First-principles data

crystal  symmetry  functional  remark  result
Cr$_2$Rh$_3$  I4/mmm  PET-OMat-S (machine-learned potential)  -  cell volume V (Z = 2) 131.5 Å³; volume per atom 13.15 Å³
FePt$_6$Pd  I4/mmm  MACE-MPA-0 (machine-learned potential)  -  cell volume V 244.5 Å³; number of formula units Z 2
In$_2$PBr  Pmn2$_1$  PBEsol+D3(BJ)  -  cell volume V (8 atoms) 202.8 Å³
CoNiAs$_2$  P$\bar{3}$m1  r2SCAN  -  cell volume V (4 atoms) 55.03 Å³
Li  Im-3m  r2SCAN  -  cell volume V (2 atoms) 42.13 Å³
VZn  P21/m  PET-MAD-S 1.6 (machine-learned potential)  -  cell volume V 53.46 Å³; number of formula units Z 2; volume per atom 13.36 Å³
ThCu2P2  P-3m1  r2SCAN+rVV10  -  cell volume V 89.40 Å³; number of formula units Z 1; volume per atom 17.88 Å³
SrYPd  P2$_1$/c  r2SCAN  -  cell volume V (Z = 4) 363.4 Å³; volume per atom 30.28 Å³
EuIr$_2$Si$_2$  I4/mmm  r2SCAN  -  cell volume V 170.8 Å³; number of formula units Z 2
HfSn$_3$O$_8$  Pm  PBEsol  -  cell volume V 165.9 Å³; number of formula units Z 1; volume per atom 13.82 Å³
La$_2$Be$_2$SiO$_7$  P2$_1$  HSE06  -  cell volume V (Z = 2) 286.6 Å³; volume per atom 11.94 Å³
MoAg  Cmmm  TPSS  -  cell volume V 64.16 Å³; number of atoms in the cell 4
AlSb  Immm  PBEsol  -  cell volume V (Z = 2) 93.29 Å³; volume per atom 23.32 Å³
Cr6GaAl  Pm-3  PBEsol  -  cell volume V (8 atoms) 94.04 Å³
Ir$_2$B  P6$_3$/mmc  PBEsol  -  cell volume V (Z = 2) 70.13 Å³; volume per atom 11.69 Å³
Nb$_5$P$_6$  P6$_3$/mcm  r2SCAN  -  cell volume V (Z = 2) 374.2 Å³
Sc$_2$RhPd  Fm$\bar{3}$m  r2SCAN  -  cell volume V 275.1 Å³; number of atoms in the cell 16; volume per atom 17.20 Å³
Ta$_3$Ag  Pm$\bar{3}$n  r2SCAN  -  cell volume V (8 atoms) 142.1 Å³
Th$_5$SnO$_{12}$  Pca2$_1$  HSE06  -  cell volume V (Z = 4) 1017 Å³
hexagonal perovskite Ba$_5$Ta$_4$O$_{15}$  -  r2SCAN50  -  cell volume V (24 atoms) 336.2 Å³; volume per atom 14.01 Å³
Pt3Ge  P63/mmc  r2SCAN+rVV10  -  cell volume V (Z = 2) 120.5 Å³; volume per atom 15.06 Å³
ordered In$_{0.5}$Al$_{0.5}$Sb$_{0.25}$As$_{0.75}$  Cm  PET-OMat-S+D3(BJ) (machine-learned potential)  -  cell volume V (16 atoms) 430.9 Å³
Sr$_4$V$_4$O$_{11}$  C2/c  HSE06  -  cell volume V 934.8 Å³; number of formula units Z 4
TiVCN  R3m  r2SCAN  -  cell volume V (hexagonal axes) 111.5 Å³; number of atoms in the cell 12; volume per atom 9.288 Å³
BaEu$_2$(PO$_4$)$_2$  R$\bar{3}$m  r2SCAN  -  cell volume V (hexagonal axes, 39 atoms) 517.9 Å³
Mg3Pb5S7Se  R3m  r2SCAN  -  cell volume V (hexagonal axes, Z = 3) 1128 Å³; volume per atom 23.49 Å³
CaLu$_2$FeO$_6$  R$\bar{3}$  PBEsol  -  cell volume V (hexagonal axes, 30 atoms) 358.4 Å³
CdZn$_3$S$_4$  P$\bar{4}$3m  HSE06+D3  -  cell volume V 163.6 Å³; number of formula units Z 1
Ga4Te2SeS  P3m1  PBE+D3(BJ)  -  cell volume V 211.6 Å³; number of formula units Z 1; volume per atom 26.45 Å³
CeTcSi  Pnma  r2SCAN  -  cell volume V 220.0 Å³; number of formula units Z 4; volume per atom 18.33 Å³
Hg$_3$Se$_2$Te  P31m  r2SCAN  doubtful  cell volume V (12 atoms) 379.6 Å³; volume per atom 31.63 Å³
LiTa$_6$Nb$_{12}$C$_{15}$S$_6$  P$\bar{3}$1m  r2SCAN  -  cell volume V (Z = 1) 518.0 Å³